DFT results

* half-Heusler SnPtTi (space group F-43m): r2SCAN+D4 cell volume V (Z = 4) 235.3 Å³
* AuLi3O2 (space group Fmmm): r²SCAN cell volume V 578.9 Å³, number of atoms in the cell 48